Simulation summary

- VMnCoPd in Pmmm, orthorhombic: DFT-PBEsol (remark: doubtful) elastic Debye temperature 500.0 K
- AlPtS₂ in R3̄m, rhombohedral: DFT-PBEsol elastic Debye temperature 285.7 K
- AgCu2Al in P-6m2: DFT-PBEsol elastic Debye temperature 357.3 K
- Ta₂Li in P2₁/m, monoclinic: DFT-HSE06 elastic Debye temperature 178.2 K
- AlSiS₃ in P3̄1m, trigonal: HISS elastic Debye temperature 544.2 K
- CaSn₂S₃ in P3̄m1, trigonal: DFT-PBEsol elastic Debye temperature 320.0 K
- Ti₂MoAlN₂ in Imm2, orthorhombic: DFT-HSE06 elastic Debye temperature 565.7 K
- Zr₂WIn in P4/mmm, tetragonal: HISS elastic Debye temperature 277.7 K